[r²SCAN] trigonal C4HfTiW2(10-10) surface [#164]: E_surf = 2.9 J/m^2
[r²SCAN] cubic BaI2(221) surface [#205] (remark: perhaps lowered by a distortion): E_surf = 0.2 J/m^2
[r²SCAN] tetragonal Hf2N3Ti(110) surface [#139]: E_surf = 1.6 J/m^2
[r²SCAN] NbRhSb [F-43m], (100) surface, ending in half a plane of Rh over NbSb: E_surf = 1.3 J/m^2
[r²SCAN+rVV10] Sr2Bi [I4/mmm], (103) surface, ending in half a plane of Sr over Sr and Bi: E_surf = 0.7 J/m^2
[r²SCAN] orthorhombic BiCsHg2(110) surface [#62]: E_surf = 0.1 J/m^2
[r²SCAN] Ca2HfH8 [P-3m1], (11-23) surface (remark: perhaps lowered by a distortion): E_surf = 0.0 J/m^2
[MACE-MPA-0 (machine-learned potential)] tetragonal FeMnTa2(110) surface [#123], 8.6 Å film: E_surf = 2.3 J/m^2